When RuPo2 (space group Pa-3) (temperature: 600, bands: hse06, doping: 21) is calculated with Boltzmann transport with scattering in proportion to the density of states (r²SCAN's bands fitted to HSE06's, with spin-orbit coupling), the Seebeck coefficient at 600 K and a hole concentration of 10²¹ cm⁻³ with a scattering rate proportional to the density of states is 94 uV/K.